1. In3AlAs4 in P3m1, #156: PET-OMAD-S (machine-learned potential) cell volume 214.9 Å³, number of formula units Z 1, volume per atom 26.86 Å³
2. InSn3Bi in Pnma, #62: r2SCAN+rVV10 unit cell volume 576.6 Å³, number of atoms in the cell 20
3. Cd5OTe4 in I-4m2, #119: DFT (LDA) unit cell volume (20 atoms) 567.5 Å³
4. BaMg2S3 in Immm: SevenNet-l3i5 (machine-learned potential) cell volume (Z = 2) 280.9 Å³